DFT results

## AlInSi$_2$O$_7$ (space group C2)
r2SCAN+D4 results
volume of the conventional unit cell (Z = 2): 233.2 Å³
volume per atom: 10.60 Å³

## hcp Hf (space group P63/mmc)
PBEsol results
volume of the conventional unit cell: 43.26 Å³
number of atoms in the cell: 2

## MgNi$_5$Te$_6$ (space group P$\bar{3}$1m)
MACE-MPA-0 (machine-learned potential) results
volume of the conventional unit cell: 238.8 Å³
number of atoms in the cell: 12
volume per atom: 19.90 Å³

## TaAg$_6$Pt$_2$ (space group Immm)
EAM (force field) results
volume of the conventional unit cell: 292.5 Å³
number of atoms in the cell: 18

## Y2IrSe5 (space group C2/m)
r2SCAN+rVV10 results
volume of the conventional unit cell (64 atoms): 1404 Å³

## BeS (space group R-3m)
MACE-MPA-0+D3(BJ) (machine-learned potential) results
volume of the conventional unit cell (hexagonal axes, Z = 6): 173.2 Å³
volume per atom: 14.44 Å³

## Ta$_8$V (space group I4/mmm)
PBEsol results
volume of the conventional unit cell (18 atoms): 309.5 Å³

## ZrPbGeSiO8 (space group P2)
PBE results
volume of the conventional unit cell (Z = 1): 133.0 Å³
volume per atom: 11.08 Å³